We ran DFT-r2SCAN on GaBO3 in Pnma and found that its elastic constant (C44) is 128 GPa, its elastic constant (C55) is 101 GPa and its elastic constant (C66) is 83.6 GPa.
We ran DFT-PBEsol on Ba2Zn4AlGaCd2 in Amm2 and found that its volume is 22.9 Å³ per atom.
When L12 NbRu$_3$ is calculated with DFT-r2SCAN, the formation energy is -0.15 eV per atom.
When HfTa$_2$C$_3$ in Immm is calculated with DFT-HSE06, the volume is 11.4 Å³ per atom.